First-principles data

* ScCo4Sn2Ge4 (No. 121): DFT-PBEsol conventional cell volume (Z = 2) 345.0 Å³
* Au2AgCo2Zn2 (No. 12): PET-OMat-S (machine-learned potential) conventional cell volume 207.2 Å³, number of formula units Z 2
* Ag2In2Sb (No. 164): MACE-MPA-0 (machine-learned potential) conventional cell volume 125.7 Å³, number of formula units Z 1, volume per atom 25.15 Å³
* Mg2Zn3O5 (R3m): DFT-PBE conventional cell volume (hexagonal axes, 30 atoms) 369.2 Å³